Calculated properties

crystal; space group; system; functional; remark; result
ordered InAs0.2Sb0.8; C2/m; neutral point defect In_Sb (site 1 of 2), 30 atoms per supercell, pure elements as reference; r2SCAN; doubtful: it includes the strain energy of another functional's geometry; formation enthalpy 0.00 eV
Im-3m Nb(110) on R-3c NdAlO3(10-14); -; -; r²SCAN+rVV10; -; "shortest nearest-neighbor distance across the interface 2.18 Å; interface dipole potential 1.10 eV"
Nb3AlC2; P63/mmc; (0001) surface, top layer Al, then Nb; r2SCAN; -; work function Φ 4.11 eV
RbPu(CO3)2; C2/c; -; r²SCAN+U; -; "per-atom electron population of the occupied Rb(4p) states 6.0; Rb 4p-band center vs. VBM (occupied states) -10.97 eV; per-atom electron population of the occupied Pu(6d) states 1.1; Pu 6d-band center vs. VBM (occupied states) -6.38 eV; per-atom electron population of the occupied Pu(5f) states 5.2; Pu 5f-band center vs. VBM (occupied states) -0.86 eV"